DFT results

According to MS-B86bl, Al4Ni2IrPt [Pmm2] has a volume of the unit cell (8 atoms) of 103.7 Å³ and a volume per atom of 12.96 Å³.